- Mg<sub>5</sub>Au<sub>6</sub>Ga (Immm, orthorhombic): r2SCAN lightness in the CIE L*a*b* color space 94, redness (a*) -1, CIE 1976 b* coordinate 0.00, C* (CIELAB color) 1
- Y5ZnAl4 (P4/mmm): r2SCAN lightness in the CIE L*a*b* color space 82, redness (a*) 1, CIE 1976 b* coordinate 2, C* (CIELAB color) 2
- La<sub>4</sub>Bi<sub>2</sub>SbP (P2/m, monoclinic): r2SCAN+rVV10 lightness in the CIE L*a*b* color space 66, redness (a*) -2, CIE 1976 b* coordinate -5, C* (CIELAB color) 6
- Sc<sub>2</sub>Ag<sub>2</sub>C (R-3m, rhombohedral): r2SCAN lightness in the CIE L*a*b* color space 76, redness (a*) -2, CIE 1976 b* coordinate 9, C* (CIELAB color) 10
- VOs (Pm-3m, cubic): r2SCAN lightness in the CIE L*a*b* color space 80, redness (a*) -4, CIE 1976 b* coordinate 2, C* (CIELAB color) 5
- CaLa2SnN (P4/mmm): r2SCAN+rVV10 lightness in the CIE L*a*b* color space 68, redness (a*) 1, CIE 1976 b* coordinate -5, C* (CIELAB color) 5
- HoAuAl (Pnma): r2SCAN lightness in the CIE L*a*b* color space 78, redness (a*) 3, CIE 1976 b* coordinate 8, C* (CIELAB color) 9
- Sc<sub>2</sub>MgGaN (P4/mmm, tetragonal): r2SCAN lightness in the CIE L*a*b* color space 73, redness (a*) -2, CIE 1976 b* coordinate -2, C* (CIELAB color) 2